CaTa₈O₁₈F₆ [Pmmm]
functional: r2SCAN
net moment: 0.00 μB/formula unit

TlPbCuSiO₄ [P2₁/c]
functional: r2SCAN+U
magnetic moment: 0.00 μB per formula unit

magnesium orthotellurate (Mg₃TeO₆) [Pna2₁]
functional: r2SCAN
net magnetic moment: 0.00 μB/formula unit

Cs-K-Au-Bi compound Cs₂KAu₃Bi₂ [R3m]
functional: r2SCAN+rVV10
magnetic moment per formula unit: 0.00 μB

BaZnS₂ (barium zinc sulfide) [Pnma]
functional: r2SCAN+rVV10
net moment per formula unit: 0.00 μB

Ba2Ti11O24 [P1]
functional: HSE06
magnetic moment per formula unit: 0.00 μB

zinc-blende gallium(III) arsenide
functional: r2SCAN+rVV10
magnetic moment per formula unit: 0.00 μB

Ti₂TaV₃C₄ (titanium tantalum vanadium carbide) [P3̄m1]
functional: r2SCAN+rVV10
remark: another spin order may be lower
total spin moment per formula unit: 2.43 μB

K-Hg-Pb compound KHgPb [P6₃/mmc]
functional: r2SCAN
total magnetic moment per formula unit: 0.00 μB

Rb-Pt-Tl compound RbPt₄Tl [Cmmm]
functional: LDA
total magnetic moment: 0.00 μB per formula unit

Mo₂TeSe₃ [Cmce]
functional: r2SCAN+D4
magnetic moment: 0.00 μB/formula unit

V-W-In compound V₂W₁₅In₂ [P4/mmm]
functional: r2SCAN
net magnetic moment per f.u.: 0.00 Bohr magnetons

KPb₃Se₄ (potassium lead selenide) [Pm3̄m]
functional: r2SCAN
magnetic moment: 0.00 μB per formula unit

RbAc2GaSb2O10 [P4/mmm]
functional: HSE06
total spin moment: 0.00 μB per formula unit

ZnInPS [R3m]
functional: r2SCAN
magnetic moment per formula unit: 0.00 μB

FeAu(CN)2 [R3m]
functional: r2SCAN
total spin moment per formula unit: 3.0 μB

LaReO₄(CO₃) [P2₁/c]
functional: r2SCAN+rVV10
magnetic moment: 0.00 μB/formula unit

yttrium oxycarbonate (Y₂O₂(CO₃)) [Cmcm]
functional: r2SCAN
magnetic moment: 0.00 μB/formula unit

NiOsO₄ (nickel osmium oxide) [I4₁md]
functional: r2SCAN+U
net moment per formula unit: 0.03 μB

V₇O₁₃ (vanadium oxide) [P1̄]
functional: r2SCAN
total spin moment: 9.0 μB per formula unit

Ac₂Cu₂O₅ (actinium copper oxide) [C2/m]
functional: r2SCAN
total magnetization: 0.00 μB per formula unit

Y₆Ir₂O (yttrium iridium oxide) [P2₁/c]
functional: r2SCAN
total magnetic moment: 0.30 μB per formula unit

Fe₂AuC (iron gold carbide) [C2/m]
functional: PBEsol
remark: another spin order may be lower
net magnetic moment: 3.32 μB per formula unit

MgErCu2 [Fm-3m]
functional: WC
remark: not the ground state
magnetic moment per formula unit: 2.43 μB

potassium ferrite (KFeO₂) [I4̄2d]
functional: r2SCAN
total magnetic moment: 0.00 μB per formula unit

rhombohedral barium bismuthate
functional: r2SCAN
magnetic moment: 0.00 μB per formula unit

Ni-Fe compound NiFe [C2/c]
functional: PBEsol
remark: another spin order may be lower
magnetic moment per formula unit: 3.16 μB

Na2AgAs [Cmcm]
functional: PBE
total magnetic moment per formula unit: 0.00 μB

K2LiDyCl6 [R3]
functional: r2SCAN+rVV10
remark: 4f moments left out
net moment per formula unit: 0.00 μB

Cs-Au-Tl-In compound Cs₈AuTl₆In₅ [R3̄]
functional: r2SCAN+rVV10
magnetic moment: 0.00 μB/formula unit

Cs₂ZnSe₂ (cesium zinc selenide) [C2/m]
functional: r2SCAN+rVV10
magnetic moment: 0.00 μB per formula unit

InPaF₆ (indium protactinium fluoride) [R3̄m]
functional: r2SCAN
net moment per formula unit: 0.00 μB